DFT results

Q: What does r2SCAN+U+rVV10 shifted to the HSE06 gap give for RbNiCoCl6 in P312?
A: The long-wavelength limit of the optical refractive index n_∞ is 1.85, the high-frequency dielectric constant ε_∞ is 3.41, the optical constant n at 589 nm is 1.92, the Δn (long-wavelength limit) is 0.057, the optical anisotropy Δn (589 nm) is 0.078 and the Abbe number V_d is 14.